DFT results

rhombohedral NbKO3 (R3m, rhombohedral), (10-10) biaxial strain, ε = +1%
functional: DFT (LDA)
calculated lowest direct bandgap: 3.106 eV

AlIn2N3 (P3m1, trigonal), (0001) biaxial strain, ε = -2%
functional: DFT-HSE06
calculated lowest direct bandgap: 1.329 eV

CsCuBr2I (I4/mmm)
functional: B1WC
remark: doubtful
calculated lowest direct bandgap: 0.826 eV

epsilon-In2S3
functional: DD-r²SCANH
calculated lowest direct bandgap: 2.011 eV
observed: In2S3 (β, I41/amd): smallest direct gap = 2.0 eV (300 K, optical)